Simulation summary

rock-salt KBr (Fm-3m) by revPBE+D3 -> frequency of the q = 0 transverse optical mode 114 cm^-1 [experiment: zone-centre TO phonon = 116 cm⁻¹ (single crystal)]
β-MnS (F4̄3m, no. 216) by vdW-DF-cx -> frequency of the q = 0 transverse optical mode 300 cm^-1
2H-WSe2 (P63/mmc) by revPBE+D3 (remark: the highest polar mode's) -> frequency of the q = 0 transverse optical mode 306 cm^-1
PbF2 (Fm-3m) by PBE0 -> frequency of the q = 0 transverse optical mode 90.1 cm^-1 [experiment: zone-centre TO phonon = 102 cm⁻¹ (fluorite, 298 K)]
MgO (Fm-3m) by PET-OMAD, harmonic, on a structure that the potential relaxed and DFT didn't -> frequency of the q = 0 transverse optical mode 400 cm^-1 [experiment: zone-centre TO phonon = 12.23 THz, or 407.9 cm⁻¹ (rocksalt, 8 K)]
B2 TlBr by optB88-vdW -> frequency of the q = 0 transverse optical mode 41.3 cm^-1 [experiment: zone-centre TO phonon = 43 cm⁻¹ (table mostly at 300 K)]
cubic AlN (F4̄3m, no. 216) by DFT-LDA -> frequency of the q = 0 transverse optical mode 664 cm^-1 [experiment: zone-centre TO phonon = 655 cm⁻¹ (zincblende)]
cubic ZrO₂ by r2SCAN+D4 -> frequency of the q = 0 transverse optical mode 248 cm^-1 [experiment: zone-centre TO phonon = 354 cm⁻¹ (fluorite)]